- FrAgCl2 in Cmcm: r2SCAN+rVV10 Vzz(Fr) 5.73 ×10²¹ V/m², electric field gradient asymmetry η at the francium nucleus 0.55, Vzz(Ag) 4.35 ×10²¹ V/m², electric field gradient asymmetry η at the silver nucleus 0.78
- CsAgB2Cl8 in P-3, no. 147: r2SCAN+rVV10 Vzz(B) -0.066 ×10²¹ V/m², electric field gradient asymmetry η at the boron nucleus 0.00, magnitude of e²qQ/h at the B site 0.064 MHz, highest B NQR frequency 0.032 MHz
- AuIn in Cmcm, no. 63: DFT (r2SCAN) Vzz(In) 3.51 ×10²¹ V/m², electric field gradient asymmetry η at the indium nucleus 0.39, magnitude of e²qQ/h at the In site 65.6 MHz, highest In NQR frequency 10.8 MHz
- zircon-type thulium(III) phosphate: DFT (r2SCAN) Vzz(P) -0.87 ×10²¹ V/m², electric field gradient asymmetry η at the phosphorus nucleus 0.00, Vzz(O) 9.03 ×10²¹ V/m², electric field gradient asymmetry η at the oxygen nucleus 0.15, magnitude of e²qQ/h at the O site 5.59 MHz, highest O NQR frequency 1.67 MHz
- Mg5TiPd6 in Cmmm: DFT (r2SCAN) Vzz(Ti) 1.17 ×10²¹ V/m², electric field gradient asymmetry η at the titanium nucleus 0.31, magnitude of e²qQ/h at the Ti site 6.99 MHz, highest Ti NQR frequency 1.48 MHz
- NdAgAs2 in P4/nmm, no. 129: DFT (r2SCAN) Vzz(Ag) 0.27 ×10²¹ V/m², electric field gradient asymmetry η at the silver nucleus 0.00
- RbCaZrF7 in Cmcm, no. 63: DFT (r2SCAN) Vzz(Rb) -4.48 ×10²¹ V/m², electric field gradient asymmetry η at the rubidium nucleus 0.57, magnitude of e²qQ/h at the Rb site 14.4 MHz, highest Rb NQR frequency 7.61 MHz, Vzz(Ca) -1.56 ×10²¹ V/m², electric field gradient asymmetry η at the calcium nucleus 0.79
- RbLiV2O6 in C2/c: DFT (r2SCAN) Vzz(Rb) 5.09 ×10²¹ V/m², electric field gradient asymmetry η at the rubidium nucleus 0.38, magnitude of e²qQ/h at the Rb site 16.4 MHz, highest Rb NQR frequency 8.40 MHz, Vzz(Li) 0.114 ×10²¹ V/m², electric field gradient asymmetry η at the lithium nucleus 0.86
- EuMg5Bi2Sb2 in P-3m1, no. 164: r2SCAN+rVV10 Vzz(Eu) -0.13 ×10²¹ V/m², electric field gradient asymmetry η at the europium nucleus 0.00, magnitude of e²qQ/h at the Eu site 2.75 MHz, highest Eu NQR frequency 0.824 MHz, Vzz(Bi) 9.30 ×10²¹ V/m², electric field gradient asymmetry η at the bismuth nucleus 0.00
- YBi(AsO4)2 in I-4m2, no. 119: DFT (r2SCAN) Vzz(Y) -2.54 ×10²¹ V/m², electric field gradient asymmetry η at the yttrium nucleus 0.00, Vzz(Bi) -8.19 ×10²¹ V/m², electric field gradient asymmetry η at the bismuth nucleus 0.00, magnitude of e²qQ/h at the Bi site 83.6 MHz, highest Bi NQR frequency 13.9 MHz
- ordered Rb0.625K0.375H in R-3m, no. 166: r2SCAN+rVV10 Vzz(K) -0.43 ×10²¹ V/m², electric field gradient asymmetry η at the potassium nucleus 0.96, magnitude of e²qQ/h at the K site 0.634 MHz, highest K NQR frequency 0.362 MHz
- Chevrel-phase SmMo6S8: DFT (r2SCAN) Vzz(Mo) 3.37 ×10²¹ V/m², electric field gradient asymmetry η at the molybdenum nucleus 0.98, magnitude of e²qQ/h at the Mo site 1.79 MHz, highest Mo NQR frequency 0.475 MHz